KNaMoO4 (C2/m) was studied in r²SCAN, where its magnetic moment equals 0.00 μB per formula unit.
CsOs2B2 (I4/mmm) was studied in r2SCAN+rVV10, where its magnetic moment equals 0.00 μB/formula unit.